First-principles data

At the DFT-r2SCAN level, trigonal CsRb<sub>2</sub>K(TeO<sub>3</sub>)<sub>2</sub> in P321, No. 150 shows a CBM effective mass of 1.20 mₑ.